Calculated properties

Ba5Au3 (I4/mcm, no. 140) was studied in r2SCAN, where its electronic density of states at the Fermi level N(E_F) equals 0.66 per eV per atom. Y4PNSe2 (P2/m, no. 10) was studied in r2SCAN, where its electronic density of states at the Fermi level N(E_F) equals 0.30 per eV per atom.